DFT results

Calculations on monoclinic Ba5Ge2N6 [C2/c] with DFT (r2SCAN) yield an energy above hull of 7 meV/atom, a cohesive energy of 4.31 eV/atom and a density of 5.78 g/cm³.

With DFT (r2SCAN), we obtain for monoclinic cadmium palladium fluoride Cd2PdF8 [C2/m] an energy above hull of 41 meV/atom, a cohesive energy of 3.20 eV/atom and a density of 5.39 g/cm³.

Calculations on Tl3ScSb2Te6 [C2/m] with r²SCAN+rVV10 yield an energy above hull of 0.0 meV/atom, a cohesive energy of 3.18 eV/atom, a density of 7.05 g/cm³ and a formation energy with spin-orbit coupling of -0.488 eV/atom.

With r²SCAN+rVV10, we obtain for monoclinic C6H8O5 [P2/c] an energy above hull of 173 meV/atom, a cohesive energy of 4.78 eV/atom and a density of 1.75 g/cm³.

Calculations on monoclinic SrGe5Br12 [C2/m] with r²SCAN+rVV10 yield an energy above hull of 31 meV/atom, a cohesive energy of 3.07 eV/atom and a density of 4.29 g/cm³.

With DFT (r2SCAN), we obtain for rhombohedral CsCe2(PO4)3 [R-3c] an energy above hull of 0.0 meV/atom, a cohesive energy of 5.85 eV/atom and a density of 3.76 g/cm³.

Calculations on triclinic C16H16N4O3 [P-1] with r²SCAN+rVV10 yield an energy above hull of 246 meV/atom, a cohesive energy of 4.97 eV/atom and a density of 1.42 g/cm³.

With DFT (r2SCAN), we obtain for monoclinic sodium cadmium osmium oxide Na2CdOsO6 [P2_1/c] an energy above hull of 13 meV/atom, a cohesive energy of 4.20 eV/atom, a density of 6.07 g/cm³ and a formation energy with spin-orbit coupling of -1.364 eV/atom.

Calculations on monoclinic calcium niobium oxide Ca2Nb3O8 [C2/m] with DFT (r2SCAN) yield an energy above hull of 103 meV/atom, a cohesive energy of 6.53 eV/atom and a density of 4.67 g/cm³.

With r²SCAN+rVV10, we obtain for triclinic bismuth copper fluoride Bi2CuF12 [P-1] an energy above hull of 13 meV/atom, a cohesive energy of 3.31 eV/atom, a density of 5.93 g/cm³ and a formation energy with spin-orbit coupling of -1.916 eV/atom.

Calculations on triclinic K3Sc(IO3)6 [P-1] with DFT (r2SCAN) yield an energy above hull of 0.0 meV/atom, a cohesive energy of 3.35 eV/atom, a density of 4.31 g/cm³ and a formation energy with spin-orbit coupling of -1.011 eV/atom.

With r²SCAN+U, we obtain for rhombohedral K2U(BO3)2 [R-3m] an energy above hull of 19 meV/atom and a density of 4.60 g/cm³.

With r²SCAN+rVV10, we obtain for monoclinic C8H24Cl2N2Si4 [P2_1/c] an energy above hull of 29 meV/atom, a cohesive energy of 4.14 eV/atom and a density of 1.28 g/cm³.

With DFT (r2SCAN), we obtain for scheelite-type NaTmMo2O8 [I-4] (remark: 4f levels left out) an energy above hull of 0.0 meV/atom and a density of 5.78 g/cm³.

Calculations on ScAm2NbO6 [P21/c] with DFT (r2SCAN) yield an energy above hull of 0.0 meV/atom, a cohesive energy of 6.50 eV/atom, a density of 9.21 g/cm³ and a formation energy with spin-orbit coupling of -3.275 eV/atom.

Calculations on triclinic radium copper vanadium fluoride Ra2Cu2VF12 [P-1] with r²SCAN+U yield an energy above hull of 2 meV/atom, a density of 5.95 g/cm³ and a formation energy with spin-orbit coupling of -3.070 eV/atom.

Calculations on Tl2SrCeS4 [P2/m] with r²SCAN+rVV10 yield an energy above hull of 38 meV/atom, a cohesive energy of 4.46 eV/atom, a density of 5.72 g/cm³ and a formation energy with spin-orbit coupling of -1.506 eV/atom.

With DFT (r2SCAN), we obtain for orthorhombic lithium protactinium oxide LiPaO3 [Pnma] an energy above hull of 55 meV/atom, a cohesive energy of 6.65 eV/atom, a density of 8.68 g/cm³ and a formation energy with spin-orbit coupling of -3.378 eV/atom.

With r²SCAN+rVV10, we obtain for monoclinic C10H12ClNO3 [P2_1] an energy above hull of 264 meV/atom, a cohesive energy of 4.71 eV/atom and a density of 1.56 g/cm³.

Calculations on monoclinic cadmium oxide Cd3O2 [Cc] with DFT (r2SCAN) yield an energy above hull of 89 meV/atom, a cohesive energy of 2.69 eV/atom and a density of 7.39 g/cm³.

With DFT (r2SCAN), we obtain for trigonal RbGeIO6 [P312] an energy above hull of 19 meV/atom, a cohesive energy of 3.70 eV/atom, a density of 4.48 g/cm³ and a formation energy with spin-orbit coupling of -1.139 eV/atom.

Calculations on monoclinic NaPuO(PO4) [C2/c] with r²SCAN+U yield an energy above hull of 36 meV/atom and a density of 5.41 g/cm³.

Calculations on rhombohedral Rb6OCl4 [R-3c] with r²SCAN+rVV10 yield an energy above hull of 0.0 meV/atom, a cohesive energy of 3.17 eV/atom and a density of 3.16 g/cm³.

With r²SCAN+U, we obtain for orthorhombic Fr2MnV2O6Br2 [Cmm2] an energy above hull of 13 meV/atom, a density of 4.74 g/cm³ and a formation energy with spin-orbit coupling of -2.203 eV/atom.